DFT results

Compound	Symmetry	Method	Result
rhombohedral Cl6K2RbU	R3	r2SCAN+U	on-site magnetic moment m_U 2.73 μ_B
Fe10OF19	Amm2	r2SCAN+U shifted to the HSE06 gap	refractive index n$_a$ at 589 nm 1.71; refractive index n$_b$ at 589 nm 1.61; n$_c$(589 nm) 1.65